orthorhombic K1 Lu1 Se3 Zn1 (space group #63) was studied in r2SCAN, where its energy of the cheapest swap of two unlike atoms equals 2.00 eV. Within r2SCAN, tetragonal Ga1 N1 Ti3 (space group #127) is found to have a reflectance (450 nm) of 48 %, a reflectance (550 nm) of 51 %, a reflectance (633 nm) of 54 % and a reflectance (650 nm) of 54 %. Within r2SCAN+rVV10, monoclinic C2H8Cl6CuNZr (space group #14) is found to have an elastic constant (C11) of 19.6 GPa, an elastic constant (C12) of 13.0 GPa, an elastic constant (C13) of 11.2 GPa, an elastic constant (C22) of 21.3 GPa, an elastic constant (C23) of 13.8 GPa and an elastic constant (C33) of 40.4 GPa. Within r2SCAN with hybrid band edges, a Ga0.8Al0.2O1.5/4H-SiC gate stack (remark: a learned potential made the glass) is found to have a hole barrier of 2.715 eV. Within r2SCAN, hexagonal Fe6 Li1 P4 (space group #187) (remark: the magnetic order is undecided) is found to have a net moment of 0.6 μB/atom. cubic Cr1 Ir3 (space group #221) (temperature: 300 K) was studied in r2SCAN, where its cubic forces at classical thermal displacements percent of harmonic equals 14, its four phonon percent of heat carrying phonons scattering equals 12 and its tunnelling percent of conductivity equals 1. trigonal Er1 O2 Se1 Y1 (space group #156) was studied in HSE06 (remark: 4f levels left out), where its calculated band gap equals 3.2 eV. the chalcopyrite CuInTe2(110)/cubic Mg2Si(110) heterojunction was studied in r2SCAN+rVV10 with HSE06 band edges, where its valence offset (film less substrate) equals -0.29 eV and its conduction offset (film less substrate) equals 0.01 eV. Within r2SCAN with HSE06 band edges, antisite Cu on the Hg sublattice (CuHg) in tetragonal B1 Cu1 Hg2 S4 (space group #82) (2b position, fractional coordinates 0, 0, 0.5) (remark: further charges may be stable) is found to have a unpaired electrons (charge 0) of 1 and a unpaired electrons (charge -1) of 0.00. Within r2SCAN, orthorhombic Li1 Na3 O7 P2 (space group #20) (temperature: 300 K) is found to have a lattice thermal conductivity within one 100 nm grain (a) of 1.1 W/(m K), a lattice thermal conductivity within one 100 nm grain (b) of 0.82 W/(m K) and a lattice thermal conductivity within one 100 nm grain (c) of 0.99 W/(m K). Within LDA, Ir5Co7 (space group P3m1) (remark: not the ground state) is found to have a density of states within about 0.4 eV of the Fermi level of 1.310 states/eV per atom, a spin polarisation near the Fermi level of 0.27 % and a largest spin moment on one atom of 1.576 μB. Si0.82Ca0.13B0.05O0.634N0.807 glass was studied in r2SCAN with HSE06's shift (remark: a learned potential made the glass), where its calculated Tauc gap equals 4.74 eV and its refractive index at 633 nm equals 1.819. VO(PO4) (space group P4/n) was studied in r2SCAN+rVV10, where its energy of formation equals -2.5 eV/atom. Experiment gives VO(PO4) (phase not stated) a formation enthalpy of -1658.5 kJ/mol (298 K). rhombohedral Au3 Cs2 F12 Na1 (space group #148) was studied in r2SCAN, where its distance to the next valence band equals 0.00 eV. Within r2SCAN, orthorhombic Al1 Ni1 Zn2 (space group #59) is found to have a permittivity at 633 nm (ε1) of 11 and a permittivity at 633 nm (ε2) of 24. Within r2SCAN+rVV10, monoclinic C11H12N4 (space group #15) is found to have a hole mass (along b) of 2.9 m_e, a hole mass (at 4° from the normal to the ab plane) of 4.7 m_e and a hole mass (at 4° from a) of 21 m_e.